Calculated properties

Q: What does r2SCAN meta-GGA give for Ca2Ga5Al3 (P-4m2)?
A: The orbital-resolved DOS at E_F for Ca 3d (eV⁻¹ per Ca atom) is 0.12, the orbital-resolved DOS at E_F for Ga 4s (eV⁻¹ per Ga atom) is 0.046, the orbital-resolved DOS at E_F for Ga 4p (eV⁻¹ per Ga atom) is 0.14 and the orbital-resolved DOS at E_F for Al 3p (eV⁻¹ per Al atom) is 0.15.

Task: estimate the r²SCAN+rVV10 result for melt-quenched amorphous Zn23.6In7.3W5.3Zr4.5O59.3 (remark: a learned potential made the glass).
Answer: density (d) 6.264 g/cm³, Young's modulus of elasticity 97.751 GPa, average number of nearest neighbors per cation 4.931, average nearest-neighbor bond length 2.028 Å and energy of formation ΔE_f -2.034 eV atom⁻¹

Q: What does r²SCAN+rVV10 and HSE06 give for MnBa2S3 (#62)?
A: The ε(0) is 10.9.

Task: estimate the r²SCAN+rVV10 result for Na2Ag2ThSe4 (C2/m).
Answer: Ag 4d orbital occupancy per atom 9.8, normalized first moment of the occupied Ag 4d projected density of states about the VBM -3.93 eV, Th 6d orbital occupancy per atom 2.4, Th 5f orbital occupancy per atom 0.6, normalized first moment of the occupied Th 5f projected density of states about the VBM -1.44 eV and Se 4p orbital occupancy per atom 4.8

Q: What does HSE06+SOC give for n-type conduction in Ga2Ir (#63)?
A: The thermoelectric power at room temperature and a carrier density of 1e+18 cm⁻³ is 1 μV/K, the thermoelectric power at room temperature and a carrier density of 1e+19 cm⁻³ is 1 μV/K, the thermoelectric power at room temperature and a carrier density of 1e+20 cm⁻³ is 2 μV/K and the thermoelectric power at room temperature and a carrier density of 1e+21 cm⁻³ is 3 μV/K.

Q: What does r²SCAN+SOC give for n-type conduction in Mg2Ba2As3 (#12) (remark: The undoped crystal's own electrons and holes change the coefficient by 10 μV/K or more up to 10¹⁸ per cm³ at 600 K and up to 10¹⁹ at 900 K, and the second set's often at heavier doping and lower temperature too. Those values hang on the gap, and on giving electrons and holes the same relaxation time. r2SCAN usually makes a gap too narrow)?
A: The maximum S²σ/τ at room temperature is 8.6 ×10¹⁰ W/(m K² s) and the maximum S²σ/τ at 600 K is 13 ×10¹⁰ W/(m K² s).

Task: estimate the r²SCAN+U result for CoCeRbF6 (#74).
Answer: Rb 4p orbital occupancy per atom 6.0, normalized first moment of the occupied Rb 4p projected density of states about the VBM -10.58 eV, Ce 5d orbital occupancy per atom 0.9, normalized first moment of the occupied Ce 5d projected density of states about the VBM -6.02 eV, Ce 4f orbital occupancy per atom 1.2 and normalized first moment of the occupied Ce 4f projected density of states about the VBM -0.33 eV

Task: estimate the r2SCAN meta-GGA result for GaAuYLi (#216).
Answer: calculated min. direct gap (incl. SOC) 1.20 eV

Q: What does HSE06@PBE give for HgCdMgTe3 (#156)?
A: The calculated minimum direct energy gap is 1.079 eV.

Task: estimate the GGA-PBEsol result for Sn2AgCa3 (#123) (remark: without LO-TO splitting).
Answer: highest phonon wavenumber at q = 0 (without LO–TO splitting) 187 cm-1

Q: What does r2SCAN meta-GGA give for In3Au2Ba2 (#12)?
A: The free-carrier plasma energy without interband screening is 3.82 eV, the smallest principal Drude plasma energy ħω_p is 3.00 eV, the lowest volume plasmon energy E_p is 9.32 eV, the plasmonic FOM (−Re ε/Im ε) at 633 nm is 0.57, the solar absorptance α_s (opaque) is 37 % and the luminous transmittance of a 10 nm thick film is 31 %.

Task: estimate the r2SCAN meta-GGA result for the (30-31) surface of hexagonal InSc3 (#194).
Answer: E_vac − E_F 3.66 eV

Task: estimate the r2SCAN meta-GGA result for AlGaBaO4 (#5).
Answer: elastic constant C44 50.5 GPa, elastic constant C55 47.9 GPa, elastic constant C66 31.6 GPa, elastic constant C15 15.5 GPa, elastic constant C25 -2.8 GPa and elastic constant C35 6.3 GPa

Task: estimate the SOGGA result for FeSeS (#31) (remark: doubtful).
Answer: ε(0) 31.1

Task: estimate the PBEsol, with HSE06's band energies result for lithium niobate-type ZnGeO3.
Answer: percentage of n-type resistivity due to acoustic-phonon scattering, rounded to the nearest 5% 5 %, electron transport relaxation time τ_e 43 fs, μ_n from full matrix elements, maximum over axes 290 cm²/Vs, magnitude of the Seebeck coefficient at an electron concentration of 10¹⁸ cm⁻³ in that model 280 μV/K, HSE06 electron DOS effective mass 0.27 mₑ and basal-plane electron mobility (tetragonal, trigonal or hexagonal crystal) 290 cm²/Vs

Task: estimate the r2SCAN meta-GGA result for melt-quenched amorphous Al23.5Ca9.6La8.8O58.1 (remark: a learned potential made the glass).
Answer: static dielectric constant ε_0 12.596